kesterite ZnAg<sub>2</sub>GeS<sub>4</sub> (I-4) | r2SCAN | largest longitudinal e: 0.33 C/m² | largest longitudinal d: 7.4 pC/N | largest shear d: 16.7 pC/N | size of hydrostatic d: 0.0 pC/N | largest longitudinal g: 86.2 mV m/N | largest thickness coupling k2: 1.3 %
Zn<sub>2</sub>CdMg<sub>2</sub>Te<sub>5</sub> (I-4m2) | r2SCAN+rVV10 and r2SCAN | largest longitudinal e: 0.08 C/m² | largest longitudinal d: 1.8 pC/N | largest shear d: 3.6 pC/N | size of hydrostatic d: 0.0 pC/N | largest longitudinal g: 22.2 mV m/N | largest thickness coupling k2: 0.1 %
HfSc<sub>2</sub>CaO<sub>6</sub> (R3) | r2SCAN | largest longitudinal e: 0.79 C/m² | largest longitudinal d: 3.9 pC/N | largest shear d: 5.0 pC/N | size of hydrostatic d: 2.9 pC/N | largest longitudinal g: 25.4 mV m/N | largest thickness coupling k2: 1.8 %
Li2CdSiS4 (Pmn21) | r2SCAN | largest longitudinal e: 0.35 C/m² | largest longitudinal d: 6.8 pC/N | largest shear d: 11.6 pC/N | size of hydrostatic d: 0.8 pC/N | largest longitudinal g: 96.3 mV m/N | largest thickness coupling k2: 2.2 %